Calculated properties

Calculations on Cs₂Ba₂O₃ [P2₁/c, #14] with diffusion Monte Carlo on cohesion (with LDA's fixed nodes) yield a cohesive energy E_coh from diffusion quantum Monte Carlo of 3.85 eV per atom.
With r2SCAN meta-GGA, we obtain for Ti₂Nb₂VN₅ [P3m1, #156] a heat of formation of -1.41 eV per atom.
Calculations on Ti2CuAl2 [R3m] (+2% uniaxial strain along [0001]) with BEEF-vdW yield a calculated energy band gap of 0.00 eV.
With HSE06 hybrid DFT, we obtain for AuAlGeSe₄ [I4̄, #82] a calculated smallest direct gap of 1.873 eV, a Hill-averaged shear modulus GH of 21.66 GPa, a VRH Young's modulus of 54.55 GPa, an elastic stiffness constant C11 of 55.43 GPa, an elastic stiffness constant C12 of 24.98 GPa and an elastic stiffness constant C13 of 30.32 GPa.
With vdW-DF2, we obtain for C₈H₇NO₂ [P2₁, #4] (remark: doubtful) a harmonic average of the effective mass of holes over crystal directions of 2.422 m_e.
Calculations on Cu₄Co₃RhO₈ [R3̄m, #166] with r2SCAN+U yield a mass per unit volume of 6.66 g/cc and an E_compound − E_competing phases of 12 meV per atom.
With TASK, we obtain for SrIr2O6 [P-31m] (+2.25% uniaxial strain along [0001]) an electronic density of states near the Fermi level (within about 0.2 eV) of 0.509 states/eV per atom, a DOS spin polarization near EF of 50.45 % and a highest spin moment of any atom of 0.598 μB.
Calculations on Sr₂Zn₄Sn₃Ge [P4̄m2, #115] with r2SCAN meta-GGA yield a Sr 4d contribution to N(EF) in states per eV per Sr atom of 0.18, a Zn 3d contribution to N(EF) in states per eV per Zn atom of 0.011, a Sn 5s contribution to N(EF) in states per eV per Sn atom of 0.033, a Sn 5p contribution to N(EF) in states per eV per Sn atom of 0.39, a Ge 4s contribution to N(EF) in states per eV per Ge atom of 0.077 and a Ge 4p contribution to N(EF) in states per eV per Ge atom of 0.47.